First-principles data

DFT-r2SCAN predicts that rhombohedral GdHfN$_2$ (space group R$\bar{3}$m, no. 166) has a volume of the conventional unit cell (hexagonal axes) of 157.3 Å³ and a number of formula units Z of 3. DFT-r2SCAN gives cubic CsRbPtI$_6$ (space group F$\bar{4}$3m, no. 216) a volume of the conventional unit cell (Z = 4) of 1510 Å³. DFT-r2SCAN predicts that Al3O3N (space group R-3m) has a volume of the conventional unit cell (hexagonal axes) of 381.4 Å³ and a number of formula units Z of 6. DFT-PBE gives tetragonal CsNaPb$_2$I$_6$ (space group P4/mmm, no. 123) a volume of the conventional unit cell of 525.9 Å³ and a number of formula units Z of 1. DFT-PBEsol gives monoclinic Zr$_4$Ir$_4$SiGe$_3$ (space group Pm, no. 6) a volume of the conventional unit cell of 195.7 Å³ and a number of formula units Z of 1. DFT-r2SCAN gives hexagonal MgGa$_2$ (space group P$\bar{6}$2m, no. 189) a volume of the conventional unit cell of 111.4 Å³ and a number of atoms in the cell of 6. SevenNet-l3i5 (machine-learned potential) gives rhombohedral CdSnSTe (space group R3m, no. 160) a volume of the conventional unit cell (hexagonal axes, 24 atoms) of 639.0 Å³. r2SCAN+rVV10 gives BiSc3Te2 (space group Cmcm) a volume of the conventional unit cell of 625.7 Å³ and a number of atoms in the cell of 24. DFT-HSE06 gives monoclinic SrCuIn (space group C2/m, no. 12) a volume of the conventional unit cell of 315.8 Å³ and a number of formula units Z of 4. rVV10 gives AlBN2 (space group Cm) a volume of the conventional unit cell of 273.3 Å³ and a number of formula units Z of 8. DFT (LDA) predicts that V4NiGaC2 (space group P-6m2) has a volume of the conventional unit cell (Z = 1) of 86.66 Å³. DFT-PBEsol gives Fe2O3 (space group R-3c) a volume of the conventional unit cell (hexagonal axes) of 252.7 Å³ and a number of atoms in the cell of 30. DFT-r2SCAN gives monoclinic Cd$_2$P$_2$O$_7$ (space group C2/m, no. 12) a volume of the conventional unit cell (Z = 2) of 274.6 Å³. MACE-MPA-0 (machine-learned potential) gives hexagonal Zn$_7$Sb (space group P$\bar{6}$m2, no. 187) a volume of the conventional unit cell (8 atoms) of 141.6 Å³. optB88-vdW predicts that tetragonal Cs$_2$NaTaSe$_4$ (space group I$\bar{4}$2m, no. 121) has a volume of the conventional unit cell of 567.1 Å³ and a number of formula units Z of 2. DFT (LDA) gives monoclinic Cd$_4$ZnHgS$_6$ (space group Cm, no. 8) a volume of the conventional unit cell (24 atoms) of 549.8 Å³. r2SCAN+rVV10 gives monoclinic K$_2$LiScCl$_6$ (space group P2$_1$/c, no. 14) a volume of the conventional unit cell (Z = 2) of 482.4 Å³. PBEsol+D3 gives monoclinic LiO$_2$Cl (space group C2/c, no. 15) a volume of the conventional unit cell (Z = 4) of 180.7 Å³ and a volume per atom of 11.29 Å³. SOGGA gives monoclinic Ba$_2$SrIn$_2$As$_3$P (space group Cm, no. 8) a volume of the conventional unit cell of 507.7 Å³ and a number of atoms in the cell of 18. vdW-DF-C09 gives orthorhombic ordered Mg$_{0.5}$Zn$_{0.5}$O (space group Ima2, no. 46) a volume of the conventional unit cell (32 atoms) of 384.8 Å³ and a volume per atom of 12.03 Å³. HSE03 gives Sr2Mg2Pt2Si3Ge (space group C2) a volume of the conventional unit cell (20 atoms) of 393.3 Å³. DFT-PBE gives orthorhombic YCr$_2$Fe$_{10}$ (space group Immm, no. 71) a volume of the conventional unit cell (Z = 2) of 328.1 Å³. DFT-HSE06 predicts that orthorhombic VHfTaC$_3$ (space group Imm2, no. 44) has a volume of the conventional unit cell of 129.0 Å³ and a number of atoms in the cell of 12. r2SCAN+rVV10 predicts that tetragonal BaZnSbF (space group P4/nmm, no. 129) has a volume of the conventional unit cell (8 atoms) of 189.5 Å³ and a volume per atom of 23.69 Å³.